Calculations on C (R-3m) with r2SCAN+rVV10 yield a unit cell volume (hexagonal axes, 12 atoms) of 106.9 Å³.